{"compound": "CsRbCuF4 (cesium rubidium copper fluoride)", "space_group": "#63", "method": "r²SCAN", "electron effective mass m_e* along the c direction [m_0]": 4.7, "conduction-band effective mass along a [m_0]": 4.7}
{"compound": "GaAlSe3", "space_group": "Cmc21", "method": "r2SCAN+rVV10", "conduction-band effective mass along a [m_0]": 0.28, "electron effective mass m_e* along the c direction [m_0]": 0.34, "electron effective mass along [010] [m_0]": 1.5}
{"compound": "α-zirconium diiodide", "method": "r2SCAN+rVV10", "electron effective mass along [010] [m_0]": 0.44, "conduction-band effective mass along a [m_0]": 2.0}
{"compound": "Ga2S2Te2Zn", "space_group": "#5", "method": "r2SCAN+rVV10", "conduction-band effective mass along a [m_0]": 0.21, "electron effective mass along [010] [m_0]": 0.27, "conduction-band effective mass normal to the (001) plane [m_0]": 0.34}
{"compound": "SrSnSe2 (strontium tin selenide)", "space_group": "#166", "method": "r2SCAN+rVV10", "electron effective mass in the ab plane [m_0]": 0.20, "electron effective mass m_e* along the c direction [m_0]": 0.71}
{"compound": "Bi2BrO4Tb", "space_group": "#123", "method": "r²SCAN", "electron effective mass in the ab plane [m_0]": 0.22, "electron effective mass m_e* along the c direction [m_0]": 0.49}
{"compound": "Na2CdPd2O6", "space_group": "C2/m", "method": "r²SCAN", "electron effective mass along [010] [m_0]": 1.7, "effective electron mass at 10° to the a direction [m_0]": 1.9, "electron effective mass at 10° from c* [m_0]": 3.5}
{"compound": "BaSrCo2O6", "space_group": "P-6m2", "method": "r2SCAN+U", "electron effective mass in the ab plane [m_0]": 44, "electron effective mass m_e* along the c direction [m_0]": 6.2}
{"compound": "LiBaP", "space_group": "P63/mmc", "method": "r2SCAN+rVV10", "electron effective mass in the ab plane [m_0]": 0.40, "electron effective mass m_e* along the c direction [m_0]": 0.60}
{"compound": "CaCuPdF6 (calcium copper palladium fluoride)", "space_group": "#102", "method": "r²SCAN", "electron effective mass in the ab plane [m_0]": 3.2}
{"compound": "Na2LiCrBr6 (sodium lithium chromium bromide)", "space_group": "#146", "method": "r2SCAN+U+rVV10", "electron effective mass in the ab plane [m_0]": 9.3, "electron effective mass m_e* along the c direction [m_0]": 6.5}
{"compound": "Sr2NiRhO5", "space_group": "Cc", "method": "r2SCAN+U", "conduction-band effective mass along a [m_0]": 1.1, "electron effective mass along [010] [m_0]": 6.0}
{"compound": "Li2TlAg3Br6 (lithium thallium silver bromide)", "space_group": "#12", "method": "r2SCAN+rVV10", "m_e* (10° from a*) [m_0]": 0.48, "electron effective mass in a direction tilted 10 degrees from the c axis [m_0]": 0.63, "electron effective mass along [010] [m_0]": 0.81}
{"compound": "C6H6CdCl2N4", "space_group": "P21/c", "method": "r2SCAN+rVV10", "electron effective mass m_e* at 3° to [10−1] [m_0]": 15, "electron effective mass at 27° from c* [m_0]": 43}
{"compound": "olivine lithium cobalt arsenate", "method": "r2SCAN+U", "electron effective mass m_e* along the c direction [m_0]": 0.44, "conduction-band effective mass along a [m_0]": 0.52, "electron effective mass along [010] [m_0]": 0.52}
{"compound": "C10H18Cl4CuN4", "space_group": "#2", "method": "r2SCAN+rVV10", "effective mass of electrons at an angle of 12° to the crystallographic b axis [m_0]": 39}
{"compound": "BaHI3O9", "space_group": "#14", "method": "r²SCAN", "electron effective mass m_e* at 8° to [10−1] [m_0]": 1.1, "electron effective mass along [010] [m_0]": 2.3, "m_e* (20° from a*) [m_0]": 5.1}
{"compound": "Sr3AlO4F", "space_group": "I4/mcm", "method": "r²SCAN", "electron effective mass in the ab plane [m_0]": 0.43, "electron effective mass m_e* along the c direction [m_0]": 0.43}
{"compound": "Ba2BrF3", "space_group": "#164", "method": "r²SCAN", "electron effective mass in the ab plane [m_0]": 0.46, "electron effective mass m_e* along the c direction [m_0]": 0.59}
{"compound": "Cu2RuO5 (copper ruthenium oxide)", "space_group": "#99", "method": "r2SCAN+rVV10", "electron effective mass in the ab plane [m_0]": 0.73, "electron effective mass m_e* along the c direction [m_0]": 44}
{"compound": "RbNa2VO4", "space_group": "I-42m", "method": "r²SCAN", "electron effective mass in the ab plane [m_0]": 2.5, "electron effective mass m_e* along the c direction [m_0]": 2.6}
{"compound": "ReF7", "space_group": "P-1", "method": "r2SCAN+rVV10", "effective mass of electrons at an angle of 3° to the crystallographic b axis [m_0]": 5.3, "electron effective mass m_e* at 22° to [11−1] [m_0]": 15, "electron effective mass m_e* at 18° to [101] [m_0]": 26}
{"compound": "ClF6K3Re", "space_group": "#127", "method": "r²SCAN", "electron effective mass m_e* along the c direction [m_0]": 8.3}
{"compound": "ClSbSe", "space_group": "#62", "method": "r2SCAN+rVV10", "electron effective mass along [010] [m_0]": 0.27, "conduction-band effective mass along a [m_0]": 0.70, "electron effective mass m_e* along the c direction [m_0]": 1.2}
{"compound": "C14H16N2NiO6", "space_group": "#14", "method": "r2SCAN+rVV10", "electron effective mass along [010] [m_0]": 2.2, "m_e* (11° from a*) [m_0]": 3.3, "electron effective mass in a direction tilted 11 degrees from the c axis [m_0]": 7.0}
{"compound": "LiCu3S2 (lithium copper sulfide)", "space_group": "#72", "method": "r²SCAN", "electron effective mass m_e* along the c direction [m_0]": 0.24, "electron effective mass along [010] [m_0]": 0.25, "conduction-band effective mass along a [m_0]": 0.41}
{"compound": "strontium bismuth tantalate", "space_group": "#36", "method": "r2SCAN+rVV10", "electron effective mass m_e* along the c direction [m_0]": 0.51, "electron effective mass along [010] [m_0]": 0.94, "conduction-band effective mass along a [m_0]": 21}
{"compound": "Tl2NdTbSe4", "space_group": "P2/m", "method": "r2SCAN+rVV10", "conduction-band effective mass along a [m_0]": 0.44, "electron effective mass along [010] [m_0]": 0.68, "conduction-band effective mass normal to the (001) plane [m_0]": 5.6}
{"compound": "In2O7P2", "space_group": "#14", "method": "r²SCAN", "effective mass of electrons in the [101] direction [m_0]": 1.1, "electron effective mass m_e* at 9° to [10−1] [m_0]": 1.1, "electron effective mass along [010] [m_0]": 1.6}
{"compound": "Ce4MoO10 (cerium molybdenum oxide)", "space_group": "#166", "method": "r2SCAN+U", "electron effective mass in the ab plane [m_0]": 14}
{"compound": "MgMo2O7", "space_group": "P21", "method": "r²SCAN", "electron effective mass at 17° from c* [m_0]": 4.9, "electron effective mass along [010] [m_0]": 11, "effective electron mass at 17° to the a direction [m_0]": 26}
{"compound": "AsBaFMn", "space_group": "#129", "method": "r²SCAN", "electron effective mass in the ab plane [m_0]": 2.0, "electron effective mass m_e* along the c direction [m_0]": 10}